First-principles data

DFT (r2SCAN) run on Na2Tl2MnO6 (C2/m) finished: nearest-neighbour bond length d(Mn–O) = 1.91 angstrom, nearest-neighbour bond length d(Tl–O) = 2.26 angstrom, nearest-neighbour bond length d(Na–O) = 2.35 angstrom
DFT (r2SCAN) run on Rb3ZnH5 (I4/mcm) finished: Rb root mean square displacement (1D RMSD) at 0 K = 0.058 angstrom, Zn root mean square displacement (1D RMSD) at 0 K = 0.055 angstrom, H root mean square displacement (1D RMSD) at 0 K = 0.170 angstrom
r2SCAN+U run on LiNpF4 (C2/c) finished: maximum spin moment within an atomic sphere = 3.50 μB
DFT (r2SCAN) run on KZn4Sb3O12 (R3, no. 146), at T = 600 K finished: median free path ℓ of the phonons that carry heat = 35 nm, thermal-conductivity-weighted median phonon group velocity = 2.9 km/s, median τ_ph (heat carriers) = 9.3 ps
r2SCAN+rVV10 run on Hg3TeI4 (Cc, no. 9) finished: crystallographic density D_x = 6.56 g cm⁻³, formation energy ΔE_cp relative to the most competing phases = 17 meV per atom, atomisation energy per atom = 1.61 eV/atom; vs lab value: Hg3TeI4 (cubic, F-43m): density = 7.03 g/cm³ (experimental; cell contents Hg2.48Te0.8I3.20)
hybrid DFT (HSE06) run on CuAlSe0.75S1.25 (I-42d, no. 122), random solid solution finished: E_g to the CB edge at the BZ-boundary k-point (0, 0, 1) = 3.08 eV
DFT (r2SCAN) run on BAs(110)–La3In interface finished: areal energy density of the interface = -1.28 J m-2
hybrid DFT (HSE06) run on zinc-blende ZnSe (F-43m, no. 216), migration of the K interstitial, 1+ charge state finished: migration barrier in all three dimensions = 0.67 eV